Calculated properties

Crystal	Symmetry	Functional	Result
TaVW2	F-43m	DFT-r2SCAN	N(EF) with SOC 0.89 per eV per atom; E_coh with spin-orbit coupling 6.90 eV atom⁻¹
Ba2AgAu3Al4	P-4m2	DFT-r2SCAN	N(EF) with SOC 0.56 per eV per atom
HfNb5Mo6	Immm	DFT-r2SCAN	N(EF) with SOC 0.71 per eV per atom
ZrNbW	Imma	DFT-r2SCAN	N(EF) with SOC 0.98 per eV per atom; E_coh with spin-orbit coupling 6.54 eV atom⁻¹